Cr7Se9Cl3 in P1
functional: DFT (r2SCAN)
ρ_calc: 4.78 g cm⁻³
E_coh per atom: 3.64 eV/atom

Ni4Ga5 in R-3m
functional: DFT-PBE
ρ_calc: 8.01 g cm⁻³
ΔE vs. competing phases: 42 meV/atom
E_coh per atom: 3.93 eV/atom
total DOS at the Fermi energy: 0.46 per eV per atom

La2N in R-3m
functional: DFT (r2SCAN)
ρ_calc: 6.07 g cm⁻³
ΔE vs. competing phases: 25 meV/atom
E_coh per atom: 5.23 eV/atom
total DOS at the Fermi energy: 0.48 per eV per atom

TaRuBa2O6 in Fm-3m
functional: DFT-PBEsol
ρ_calc: 8.311 g cm⁻³
average nearest-neighbor distance: 2.167 Å
unit cell dimension a: 8.050 Å
average Ru-site bond length (6 nearest neighbors): 2.032 Å

NbBaS3 in Pma2
functional: DFT (r2SCAN)
ρ_calc: 4.38 g cm⁻³
E_coh per atom: 5.12 eV/atom
total DOS at the Fermi energy: 0.73 per eV per atom

cubic inverse perovskite Ca3SiO
functional: DFT-PBE
ρ_calc: 2.60 g cm⁻³
ΔE vs. competing phases: -13 meV/atom
E_coh per atom: 4.15 eV/atom
total DOS at the Fermi energy: 0.00 per eV per atom

VTaB2 in Amm2, spin-unpolarized
functional: DFT (r2SCAN)
ρ_calc: 10.35 g cm⁻³
E_coh per atom: 7.12 eV/atom
total DOS at the Fermi energy: 0.25 per eV per atom

FeThP2 in P4/nmm
functional: DFT (r2SCAN)
ρ_calc: 8.03 g cm⁻³
ΔE vs. competing phases: 138 meV/atom
E_coh per atom: 5.31 eV/atom
total DOS at the Fermi energy: 0.68 per eV per atom

NiPaP in P6_3/mmc
functional: DFT (r2SCAN)
ρ_calc: 10.61 g cm⁻³
ΔE vs. competing phases: 9 meV/atom
E_coh per atom: 5.97 eV/atom
total DOS at the Fermi energy: 0.35 per eV per atom

MgCu2 in P6/mmm
functional: DFT-PBEsol
ρ_calc: 6.042 g cm⁻³
average nearest-neighbor distance: 2.524 Å
unit cell dimension a: 4.202 Å
unit cell dimension c: 2.721 Å
average Mg-site bond length (12 nearest neighbors): 2.771 Å
experiment: MgCu2 (phase not stated): density 5.8317 g/cm³ (single crystal, 80 K)

Rb4Mn3Cl4F8 in I4/mmm
functional: r2SCAN+rVV10
ρ_calc: 2.89 g cm⁻³
ΔE vs. competing phases: 159 meV/atom
E_coh per atom: 3.89 eV/atom

TlBS2 in Cc
functional: DFT-PBE
ρ_calc: 4.94 g cm⁻³
ΔE vs. competing phases: 14 meV/atom
E_coh per atom: 4.05 eV/atom

BeNaAs in P-6m2
functional: DFT (r2SCAN)
ρ_calc: 3.11 g cm⁻³
ΔE vs. competing phases: 24 meV/atom
E_coh per atom: 3.09 eV/atom
experiment: BeNaAs (Ni2In type, P63/mmc): density 3.16 g/cm³ (directly measured density)

NiNa2P2 in Cmcm
functional: DFT (r2SCAN)
ρ_calc: 2.88 g cm⁻³
ΔE vs. competing phases: 16 meV/atom
E_coh per atom: 3.24 eV/atom

VMn3PN5 in P2_1
functional: DFT (r2SCAN)
ρ_calc: 4.68 g cm⁻³
ΔE vs. competing phases: 49 meV/atom
E_coh per atom: 4.92 eV/atom

BaCS3 in R3m
functional: r2SCAN+rVV10
ρ_calc: 3.58 g cm⁻³
ΔE vs. competing phases: 157 meV/atom
E_coh per atom: 4.73 eV/atom